Calculated properties

At the r2SCAN level, In2SbTi8 in C2/m shows a Fermi-level density of states of 0.50 per eV per atom. At the r2SCAN level, Ba3O9Sc2Ta in P-3m1 shows a Fermi-level density of states of 0.29 per eV per atom. According to r2SCAN, As3CS3Y8 in R-3m has a Fermi-level density of states of 0.39 per eV per atom. At the r2SCAN level, CaLaPt in P4/mmm shows a Fermi-level density of states of 0.69 per eV per atom.